Compound; Method; Result
Pm-3m BaSnO3(100) on Amm2 BaTiO3(100); r2SCAN+rVV10 with HSE06 band edges; "ΔE_v (BaSnO3 relative to BaTiO3) -0.383 eV; ΔE_c (BaSnO3 relative to BaTiO3) -1.31 eV"
4H SiC(10-10) on Fm-3m MgO(100); r2SCAN+rVV10 with HSE06 band edges; "ΔE_v (SiC relative to MgO) 1.63 eV; ΔE_c (SiC relative to MgO) -1.92 eV"
film of rhombohedral Ca2AsI(10-11) on tetragonal zinc tin phosphide (110); r2SCAN+rVV10 with HSE06 band edges; "ΔE_v (Ca2AsI relative to ZnSnP2) -0.16 eV; ΔE_c (Ca2AsI relative to ZnSnP2) 0.23 eV"
film of trigonal GST(0001) on cubic gallium antimonide (111)A; r2SCAN+rVV10 with HSE06 band edges; "ΔE_v (Ge2Sb2Te5 relative to GaSb) -0.38 eV; ΔE_c (Ge2Sb2Te5 relative to GaSb) -0.66 eV"